Q: What does r2SCAN meta-GGA give for Sr2Bi2O5 (strontium bismuth oxide) (Pnma, No. 62)?
A: The computed E_gap is 2.67 eV.

Q: What does r2SCAN meta-GGA give for KC6 (P63/mmc)?
A: The computed E_gap is 0.00 eV.
Measurements on KC6 (phase not stated) find a band gap of 0 eV (a metal, no gap).

Q: What does HSE06 hybrid DFT give for a random alloy of Bi1.5La0.5O2Te (I4/mmm)?
A: The computed E_gap is 1.10 eV.

Task: estimate the HSE06 hybrid DFT result for the Ta-Nb compound Ta5Nb4 (Fmmm, No. 69) (-2.25% [010] uniaxial strain).
Answer: computed E_gap 0.00 eV

Task: estimate the HSE06 hybrid DFT result for C14H12CoN2O10 (P-1) (at 8 GPa).
Answer: computed E_gap 0.00 eV

Task: estimate the r2SCAN+U result for Rb3ZnMn2F9 (rubidium zinc manganese fluoride) (P-3m1, No. 164).
Answer: computed E_gap 4.13 eV

Task: estimate the HSE06 hybrid DFT result for Ga27As26N (P1, No. 1).
Answer: computed E_gap 1.07 eV

Task: estimate the vdW-DF3-opt2 result for W2Al2S5O3 (Imm2, No. 44).
Answer: computed E_gap 0.00 eV

Q: What does HSE06 hybrid DFT give for BaMnF4 (Cmc21)?
A: The computed E_gap is 5.23 eV.

Q: What does r2SCAN meta-GGA give for La2MgPd (P4/mmm)?
A: The computed E_gap is 0.00 eV.

Q: What does HSE06 hybrid DFT give for a (11-20)-oriented surface of SrAuAs (strontium gold arsenide) (P6_3/mmc, No. 194) (8.9-Å-thick slab)?
A: The computed E_gap is 0.92 eV.

Task: estimate the HSE06 hybrid DFT result for ZnMnAlS4 (zinc manganese aluminum sulfide) (Imma, No. 74).
Answer: computed E_gap 0.00 eV